First-principles data

crystal  space group  functional  unit cell volume [Å³]  number of atoms in the cell  volume per atom [Å³]
CaCu4Zn8  I4/mmm  r²SCAN+rVV10  368.4  26  14.17